DFT results

crystal & space group & method & total spin moment [μB/formula unit] \\
\hline
La$_3$Rh$_9$SiB$_5$ & P$\bar{6}$2m, no. 189 & DFT-LDA & 0.00 \\